First-principles data

r²SCAN run on Ga3SbTe2 (space group P-3m1) finished: V/N = 24.6 Å3/atom